Simulation summary

[r2SCAN+rVV10] Sr6Nb2O11 in P1, (001) surface (remark: perhaps lowered by a distortion): specific surface energy = 1.18 J/m2
[r2SCAN+rVV10] realgar (As4S4), (10-2)-oriented surface: specific surface energy = 0.19 J/m2
[r²SCAN] Ca3PdN in Pnma, (101) surface: specific surface energy = 0.74 J/m2
[r²SCAN] Mg3RhIn in Cmcm, (011) surface: specific surface energy = 1.06 J/m2